DFT results

When Zr_{Sc} in Na3 Nd1 Sc2 Te6 [C2/m] is calculated with r2SCAN+rVV10 with HSE06 band edges, the zero-phonon energy for hole capture at a centre of charge 0 is 0.99 eV, the Franck-Condon shift dFC for capture of a hole by a center of charge 0 is 0.22 eV, the average vibrational quantum for hole capture by a center of charge 0 is 18 meV, the Huang–Rhys factor (lower bound) for hole capture in the 0 charge state is 12.2, the classical activation energy for non-radiative capture of a hole by the defect with charge 0 is 0.65 eV and the photoluminescence peak energy for radiative recombination of a valence-band hole with the defect in charge state 0 is 0.76 eV.
We ran r2SCAN with HSE06 band edges on V_{O} in kyanite (Al2SiO5) [P-1] (2i site at (0.44, 0.72, 0.94), under the growth conditions most favorable for the defect) (remark: further charges may be stable) and found that its defect formation energy at mid-gap is 2.09 eV.
When Cl6 Tl1 U1 [C2/m] is calculated with r2SCAN+rVV10, the magnitude of ms(U) with SOC is 1.00 μB.
We ran r2SCAN meta-GGA on the (10-10) surface of Bi1 Ge1 O6 Rh1 [P-31c] (terminated by Ge (out of RhGe) over half a layer of O, half a layer of O, Rh (out of RhGe) and Bi2O4) and found that its direction-averaged surface stress (tensile positive) is 0.0 N/m.
We ran r2SCAN meta-GGA on Ba3 Bi2 Ca1 O9 [P-3m1] and found that its DOS effective mass md* of the conduction band is 0.24 m0, its 300 K effective density of conduction-band states NC is 3e+18 per cm³, its E_CB2 − E_CB1 is 4.19 eV, its hole effective mass is 2.3 m0, its mdh* is 6.5 m0 and its effective valence band density of states (300 K) is 4.1e+20 per cm³.
We ran GFN1-xTB (tight binding) on C1 Ge5 Si4 [Imm2] (under biaxial strain of +1% in the (001) plane, other dimensions fixed) and found that its N(E) within ~0.2 eV of EF is 0.049 states/eV per atom, its E_strained − E_unstrained is 2.631 meV/atom and its average in-plane normal stress (+ tensile, − compressive) is 2.090 GPa.
We ran r2SCAN+U on Ca1 Cu1 Mg14 O16 [Pmmm] and found that its average Ca Bader charge is 1.47 e, its average Cu Bader charge is 1.16 e, its average Mg Bader charge is 1.74 e and its average O Bader charge is -1.69 e.
We ran r2SCAN+SOC on holes in LiInSi2O6 pyroxene (remark: The holes are so heavy that they may hop rather than move in bands, which the calculation assumes) and found that its Seebeck coefficient at 600 K and a carrier concentration of 1e+18 cm⁻³ is 800 μV/K, its Seebeck coefficient at 600 K and a carrier concentration of 1e+19 cm⁻³ is 601 μV/K, its Seebeck coefficient at 600 K and a carrier concentration of 1e+20 cm⁻³ is 403 μV/K and its Seebeck coefficient at 600 K and a carrier concentration of 1e+21 cm⁻³ is 207 μV/K.
We ran r2SCAN meta-GGA on substitutional Sb on the Si site at the GaP/Si(001) interface (0.84×10¹⁴ cm⁻²) and found that its impurity energy at the interface relative to the Si interior is 0.00 eV.
When half-Heusler YPtSb(110) with a cubic LaH2(110) overlayer is calculated with r2SCAN+rVV10 (remark: this method failed a lab check: work of separation), the work of interfacial separation is 1.36 J m-2.
When Ba1 Pd2 Se4 Sn1 [I-42m] is calculated with r2SCAN+rVV10, the barium 5d density of states at the Fermi energy per eV per barium atom is 0.019, the palladium 4d density of states at the Fermi energy per eV per palladium atom is 0.30, the tin 5s density of states at the Fermi energy per eV per tin atom is 0.057, the tin 5p density of states at the Fermi energy per eV per tin atom is 0.061 and the selenium 4p density of states at the Fermi energy per eV per selenium atom is 0.15.
When the (10-1) surface of Co2 In5 Zr4 [P2/m] is calculated with r2SCAN meta-GGA, the work function Φ is 4.5 eV.
When RbPbTmCl6 [P312] is calculated with r2SCAN+rVV10, the in-plane (ab) electron effective mass is 2.4 m0 and the me* along c is 3.0 m0.
When Ba1 Bi1 F7 [Pa-3] is calculated with r2SCAN meta-GGA, the computed band gap Eg is 2.8 eV.
We ran r2SCAN+rVV10 on the NiAl(110)/K-terminated KMgF3(001) interface (remark: the interface didn't stay intact; this method failed a lab check: a work of adhesion's change between two substrates) and found that its work of separation (WoS) is 0.34 J m-2, its min(W_sep, 2γ_metal) is 0.34 J m-2 and its equilibrium wetting angle θeq is 146 deg.
When In2 Sn1 Te1 [I-42d] is calculated with HSE06+SOC, the intrinsic Seebeck coefficient along the a axis at room temperature is -256 μV/K, the intrinsic Seebeck coefficient along the a axis at 600 K is -140 μV/K, the intrinsic Seebeck coefficient along the a axis at 900 K is -110 μV/K, the Seebeck coefficient along c at zero doping and T = 300 K is -257 μV/K, the Seebeck coefficient along c at zero doping and T = 600 K is -139 μV/K and the Seebeck coefficient along c at zero doping and T = 900 K is -106 μV/K.
When the (01-12) surface of Ba4 Mn3 O12 Sc1 [R-3m] (terminated by BaO over Ba) is calculated with r2SCAN meta-GGA, the magnetic moment within the atomic spheres of the uppermost Mn atoms is 2.14 μB.
When Ga2 Pb1 Te4 [I422] is calculated with r2SCAN+rVV10, the mass density is 6.44 g/cm^3, the energy relative to competing phases is 38 meV/atom and the E_coh per atom is 3.12 eV/atom.
We ran MACE-MPA-0 (machine-learned potential) on La2 Pt1 Se1 [P4/mmm] and found that its Hill shear modulus is 24.58 GPa, its E_Hill is 65.53 GPa, its C11 is 96.11 GPa, its C12 is 64.21 GPa, its C13 is 40.23 GPa and its C33 is 107.8 GPa.
When O_{i} in O6 W1 Y2 [P212121] is calculated with HSE06 hybrid DFT, the transition level ε(2+/1+) measured from the VBM is 1.39 eV, the transition level ε(2+/1+) measured down from the CBM is 3.60 eV, the transition level ε(1+/0) measured from the VBM is 1.67 eV, the transition level ε(1+/0) measured down from the CBM is 3.32 eV, the transition level ε(0/2-) measured from the VBM is 2.73 eV and the transition level ε(0/2-) measured down from the CBM is 2.25 eV.
We ran HSE06+SOC on holes in θ-Al2O3 [C2/m] and found that its Seebeck coefficient at 900 K and a carrier concentration of 1e+18 cm⁻³ is 787 μV/K, its Seebeck coefficient at 900 K and a carrier concentration of 1e+19 cm⁻³ is 588 μV/K, its Seebeck coefficient at 900 K and a carrier concentration of 1e+20 cm⁻³ is 390 μV/K and its Seebeck coefficient at 900 K and a carrier concentration of 1e+21 cm⁻³ is 196 μV/K.
We ran DFT (PBEsol) on Ca1 Mg1 O6 Sn2 [C2/m] (2/2 SL) and found that its average high-frequency dielectric constant is 4.329 and its orientationally averaged refractive index in the long-wavelength limit is 2.080.
When O3-LiVO2 is calculated with vdW-DF2, the computed band gap Eg is 0.1 eV.
When Y2Mg2Ag [I4/mmm] is calculated with r2SCAN meta-GGA, the silver electric field gradient (Vzz) is 1.44 ×10²¹ V/m² and the EFG asymmetry (Ag) is 0.00.
We ran r2SCAN+U on colquiriite-type LiCaCrF6 and found that its fluorine electric field gradient (Vzz) is 7.59 ×10²¹ V/m² and its EFG asymmetry (F) is 0.39.
We ran r2SCAN meta-GGA on Ag1 Ba1 [Pnma] and found that its 11 component of the elastic stiffness tensor in Voigt notation is 37.0 GPa, its 12 component of the elastic stiffness tensor in Voigt notation is 19.3 GPa, its 13 component of the elastic stiffness tensor in Voigt notation is 15.4 GPa, its 22 component of the elastic stiffness tensor in Voigt notation is 41.5 GPa, its 23 component of the elastic stiffness tensor in Voigt notation is 17.3 GPa and its 33 component of the elastic stiffness tensor in Voigt notation is 31.7 GPa.
We ran HSE06 hybrid DFT on I1 O6 Rb4 [R-3c] and found that its highest O on-site moment magnitude within atom-centered spheres is 0.16 μB.
When CaIn2SnO6 [R3] (-0.75% biaxial strain in the (10-10) plane) is calculated with DFT-LDA, the computed band gap Eg is 1.7 eV.
We ran r2SCAN meta-GGA on Ge6 La1 Mn6 [Amm2] and found that its number of 4s electrons per germanium atom in filled states is 1.5, its barycentre of the filled part of the Ge 4s band referenced to the Fermi energy is -8.92 eV, its number of 4p electrons per germanium atom in filled states is 3.0 and its barycentre of the filled part of the Ge 4p band referenced to the Fermi energy is -3.39 eV.
We ran r2SCAN meta-GGA on SmSbO4 [P21/c] and found that its Froehlich coupling parameter of the electron polaron is 1.97, its electron-polaron binding energy Eb is 125 meV, its polaron-renormalized electron effective mass is 0.77 m0, its valence-band Fröhlich constant is 7.64 and its averaged LO-phonon energy ELO is 62 meV.
When the V_{Zn}–V_{Zn} complex in Ga1 In1 O4 Zn1 [P2/m] (chemically ordered alloy) is calculated with PBE0 (remark: v_Zn–v_Zn(0) can rearrange into a lower defect; v_Zn–v_Zn can rearrange into a lower defect), the transition level ε(0/1-) measured from the VBM is 1.95 eV.
When C1 Hf2 [Pnma] is calculated with DFT (PBEsol), the mass density is 12.77 g/cm^3, the mean nearest-neighbour distance is 2.258 Å, the unit-cell parameter a is 10.62 Å, the cell length b is 3.288 Å, the lattice parameter c is 5.497 Å and the average Hf-site bond length (3 nearest neighbors) is 2.265 Å.